Calculated properties

* SrLa2ZrO6 (R3): r2SCAN C13 66.64 GPa, C33 118.4 GPa, C44 46.83 GPa, Poisson's ratio (Hill) 0.309, polycrystalline longitudinal sound velocity 5.520 km/s, polycrystalline shear wave velocity 2.904 km/s
* HfFe4Al8 (I4/mmm), at 5 GPa: PBEsol C13 75.84 GPa, C33 350.9 GPa, C44 87.40 GPa, maximum local spin moment 1.217 μ_B, Poisson's ratio (Hill) 0.235, polycrystalline longitudinal sound velocity 7.234 km/s
* ZnCd4S4Te (I-4): HSE06 C13 48.73 GPa, C33 72.64 GPa, C44 28.25 GPa, Poisson's ratio (Hill) 0.342, polycrystalline longitudinal sound velocity 4.105 km/s, polycrystalline shear wave velocity 2.011 km/s
* ZrRuCu2 (P4/mmm, no. 123): PBEsol C13 135.9 GPa, C33 244.2 GPa, C44 104.5 GPa, direction-averaged Drude plasma frequency 2.922 eV, in-plane Drude plasma frequency 3.036 eV, bare c-axis plasma frequency ω_p,c 2.682 eV